DFT results

When hexagonal CoOSSr (space group P6$_3$mc) is calculated with r2SCAN, the net moment per formula unit is 0.00 μB. When orthorhombic Li$_7$CuF$_9$ (lithium copper fluoride) (space group Fmm2) is calculated with r2SCAN, the net moment per formula unit is 0.00 μB. We ran r2SCAN on orthorhombic Mn-Pt-Co-Ni compound MnPt$_4$Co$_3$Ni (space group Imm2) (remark: another spin order may be lower) and found that its net moment per formula unit is 11.42 μB. When trigonal SrVZnF$_6$ (strontium vanadium zinc fluoride) (space group P312) is calculated with HISS, the net moment per formula unit is 3.00 μB. We ran r2SCAN on YPt2Al (space group P63/mmc) and found that its net moment per formula unit is 0.00 μB. We ran r²SCAN+rVV10 on orthorhombic Rb$_2$ThO$_3$ (rubidium thorium oxide) (space group Immm) and found that its net moment per formula unit is 0.00 μB. We ran r²SCAN+rVV10 on monoclinic IIrPo (space group C2/m) and found that its net moment per formula unit is 0.00 μB. We ran HSE06 on aragonite-type BLaO$_3$ and found that its net moment per formula unit is 0.00 μB. We ran r2SCAN on tetragonal Co-Fe-Pd-Ni compound CoFePd$_3$Ni$_3$ (space group P4mm) (remark: another spin order may be lower) and found that its net moment per formula unit is 8.70 μB. We ran PBE on orthorhombic Ca$_2$Rh$_5$B$_2$ (calcium rhodium boride) (space group Pbam) and found that its net moment per formula unit is 0.00 μB. When Co2Pd2Cu (space group I4mm) is calculated with r²SCAN+SOC (remark: another spin order may be lower), the net moment per formula unit is 4.04 μB. When cubic Y-Zr-Fe compound YZrFe$_4$ (space group F$\bar{4}$3m) is calculated with r2SCAN, the net moment per formula unit is 6.98 μB.